Computed values

Formula  System  Functional  Gd Mössbauer isomer shift with respect to a source in SmPd3 [mm/s]  Gd quadrupole coupling constant [mm/s]  Gadolinium electric field gradient (Vzz) [×10²¹ V/m²]
orthorhombic GdMn2O5  155Gd Mössbauer spectrum  r2SCAN  0.55  5.10  11.6